- MnCoZn2 [P4/mmm]: r2SCAN-L net magnetic moment 1.2 μB per atom
- Ga3F8 [No. 71]: r2SCAN meta-GGA net magnetic moment 0.0 μB per atom
- Ba2SrAlO [No. 123]: r2SCAN+rVV10 net magnetic moment 0.0 μB per atom
- SnTaSe2 [No. 194]: rev-vdW-DF2 net magnetic moment 0.0 μB per atom
- RbMoBr3Cl3 [Cm]: r2SCAN+U+rVV10 net magnetic moment 0.1 μB per atom
- CeTiGe [No. 139]: r2SCAN meta-GGA net magnetic moment 1.0 μB per atom
- CrMn2Cl6 [C2/m]: HSE06 hybrid DFT net magnetic moment 1.6 μB per atom
- Mn3P [No. 63]: DFT (PBEsol) (remark: not the ground state) net magnetic moment 0.3 μB per atom
- Mn2Ni3Si3 [No. 229]: r2SCAN meta-GGA (remark: the magnetic order is undecided) net magnetic moment 0.0 μB per atom
- Mn3IrRhSe8 [No. 8], at 2 gigapascals: OFR2 (remark: not the ground state) net magnetic moment 0.8 μB per atom
- CoZnGa [Pmmm]: r2SCAN meta-GGA net magnetic moment 0.0 μB per atom
- Bi2MoO5 [P1]: r2SCAN+rVV10 net magnetic moment 0.0 μB per atom